DFT results

| crystal | space group | functional | conventional cell volume (Z = 4) [Å³] |
|---|---|---|---|
| Rb₃SeS₄ | #116 | r²SCAN+rVV10 | 1125 |